First-principles data

compound & space group & case & functional & remark & result \\
\hline
monoclinic Al$_3$B$_2$As$_4$Sb & Cm, no. 8 & - & DFT-r2SCAN & - & density 4.347 g/cm3; average nearest-neighbour interatomic distance 2.248 Å; unit-cell edge length a 20.08 Å; b lattice parameter 3.812 Å; unit-cell parameter c 5.428 Å; angle β between the conventional lattice vectors a and c 105.5 degrees \\
tetragonal intermetallic Sr$_5$Mg$_4$Ga$_4$ & I4/m, no. 87 & - & DFT-r2SCAN & metallic, and in good metals electrons carry most of the heat & Pugh's ductility index (B/G) 2.15; speed of sound (longitudinal) 3.80 km s⁻¹; speed of sound (transverse waves) 2.03 km s⁻¹; mean acoustic wave velocity 2.27 km s⁻¹; Debye temperature θ$_D$ 220 K; minimum lattice thermal conductivity 0.46 W m⁻¹ K⁻¹ \\
monoclinic BaSbSe$_2$F & P2$_1$/c, no. 14 & freestanding sheet, 1L nanosheet & r²SCAN+rVV10 & - & CBM depth below vacuum 4.16 eV \\
YbAmO4 & R-3m & - & DFT-r2SCAN & - & density of electronic states at ε$_F$ 0.28 per eV per atom \\